Simulation summary

MnFe2Ga (P4/mmm) was studied in PBEsol (remark: not the ground state), where its density of states within about 0.4 eV of the Fermi level equals 0.934 states/eV per atom, its spin polarisation near the Fermi level equals -4.86 % and its largest spin moment on one atom equals 2.655 μB.

Within r2SCAN, LiTlTeS₃ (Cmcm, No. 63) is found to have a permittivity at 633 nm (ε1) of 16 and a permittivity at 633 nm (ε2) of 6.9.

A hole trapped by its own lattice distortion in ReO3-type ScF₃ was studied in r2SCAN, where its trapping energy equals 1.77 eV, its level above valence band equals 4.16 eV, its distortion energy equals 2.39 eV and its hopping barrier equals 0.16 eV.

UCoAl (P6̄2m, No. 189) was studied in r2SCAN, where its permittivity at 633 nm (ε1) equals 1.5 and its permittivity at 633 nm (ε2) equals 29.

Sr4Al6O12Se (I-43m) was studied in r2SCAN, where its rms displacement along one axis at 298 K (Sr) equals 0.107 Å, its rms displacement along one axis at 298 K (Al) equals 0.078 Å, its rms displacement along one axis at 298 K (O) equals 0.114 Å and its rms displacement along one axis at 298 K (Se) equals 0.126 Å.

Within r2SCAN+rVV10, La₃AgO (Pnma, No. 62) is found to have a formation energy of -1.33 eV per atom.

Gd₆WO₁₂ (R3̄, No. 148) was studied in r2SCAN, with HSE06's ε∞, where its static dielectric constant equals 23.7.

Within HSE06, the (101̄) face of Ca₂LuRuO₆ (P2₁/c, No. 14) (top layer O, then O, O and Ca, from the bulk band edges) is found to have a surface ionization energy of 6.30 eV.

Within r2SCAN, Cu3SbSe4 (P-43m) is found to have a plasma frequency of 2.41 eV, a rms Fermi velocity of 4.38 ×10⁵ m/s and a resistivity times mean free path of 38.5 ×10⁻¹⁶ Ω m².

Hf₄VRu₅ (P4/mmm, No. 123) was studied in r2SCAN, where its mean Bader charge (Hf) equals 1.57 e, its mean Bader charge (V) equals 1.07 e and its mean Bader charge (Ru) equals -1.47 e.

the K/Cd₂SeTe(110) metal-semiconductor junction was studied in r2SCAN, where its interface energy equals -1.85 J/m².

The V_{Ge} defect in LiCa₇Ge₃H₃ (Pnma, No. 62) (Wyckoff 4c, x = 0.39, y = 0.25, z = 0.42) was studied in DD-RSH-CAM (remark: further charges may be stable), where its transition level above valence band (+3/+2) equals 0.05 eV, its transition level below conduction band (+3/+2) equals 1.19 eV, its transition level above valence band (+2/+1) equals 1.19 eV, its transition level below conduction band (+2/+1) equals 0.05 eV, its transition level above valence band (+1/0) equals 1.23 eV and its transition level below conduction band (+1/0) equals 0.01 eV.

Within r2SCAN+rVV10, C₁₁H₉F₃N₂O₃ (P1̄, No. 2) is found to have a mean Bader charge (C) of 0.38 e, a mean Bader charge (H) of 0.09 e, a mean Bader charge (O) of -0.71 e, a mean Bader charge (N) of -0.43 e and a mean Bader charge (F) of -0.68 e.

Within r2SCAN with hybrid band edges, amorphous Ta0.6Ga0.4O2.1 on Si (remark: a learned potential made the glass; this method failed its lab check) is found to have an electron barrier of 0.589 eV and a hole barrier of 4.351 eV.

Within r2SCAN, Ga₂Al₂As₂O₉ (Pbam, No. 55) (temperature: 300 K) is found to have a frequency below which heat is carried (50%) of 50 cm-1 and a frequency below which heat is carried (90%) of 349 cm-1.

Within r2SCAN, Ti₂CrPt (P4/mmm, No. 123) is found to have a field gradient Vzz (Ti) of 0.75 ×10²¹ V/m², a field gradient's asymmetry (Ti) of 0.00, a quadrupole coupling size (Ti) of 4.48 MHz, a highest NQR line (Ti) of 0.960 MHz, a field gradient Vzz (Cr) of 3.68 ×10²¹ V/m² and a field gradient's asymmetry (Cr) of 0.00.

PaPdPN (P4/nmm, No. 129) was studied in r2SCAN, where its states at the Fermi level equals 0.96 per eV per atom.

Within r2SCAN, LaNiAu (P2₁/c, No. 14) is found to have a permittivity at 633 nm (ε1) of -0.52 and a permittivity at 633 nm (ε2) of 21.

Y₃Ni₄Zn₂ (Amm2, No. 38) was studied in r2SCAN, where its mean Bader charge (Y) equals 1.57 e, its mean Bader charge (Ni) equals -1.00 e and its mean Bader charge (Zn) equals -0.35 e.

ScMg3Zn8 (P3m1) was studied in r2SCAN, where its shear modulus equals 47.8 GPa, its Young's modulus equals 120 GPa, its Poisson ratio equals 0.25, its density equals 5.50 g/cm³, its hydrostatic bulk modulus equals 79.8 GPa and its universal anisotropy index equals 0.12.

Within r2SCAN+rVV10 with HSE06 band edges, the C_{O} defect in V₂O₃(SeO₃)₂ (P2₁/c, No. 14) (4e site (0.06, 0.54, 0.84)) (remark: further charges may be stable) is found to have a transition level above valence band (+4/+2) of 1.95 eV, a transition level below conduction band (+4/+2) of 1.35 eV, a transition level above valence band (+2/+1) of 2.20 eV and a transition level below conduction band (+2/+1) of 1.10 eV.

NbAl (Cmmm, No. 65) was studied in r2SCAN, where its spin polarisation of the current, negative for the minority spin equals 0.00 %, its lowest plasma frequency of any direction equals 4.73 eV, its highest plasma frequency of any direction equals 6.20 eV, its resistivity times mean free path equals 11.8 10⁻¹⁶ Ω m², its resistivity times mean free path, along the best axis equals 10.0 10⁻¹⁶ Ω m² and its resistivity times mean free path, along the worst axis equals 14.6 10⁻¹⁶ Ω m².

Within r2SCAN+U, Ag₃Cd₂PuO₆ (C2/m, No. 12) is found to have a net magnetic moment of 0.00 μB per atom.

Within r2SCAN, RbAu₄In₆ (P6̄m2, No. 187) is found to have an electrons per atom (filled shells, Rb 4p) of 6.0, a band centre from the Fermi level (filled shells, Rb 4p) of -12.00 eV, an electrons per atom (filled shells, Au 5d) of 9.6, a band centre from the Fermi level (filled shells, Au 5d) of -4.93 eV, an electrons per atom (filled shells, In 5s) of 1.3 and a band centre from the Fermi level (filled shells, In 5s) of -5.24 eV.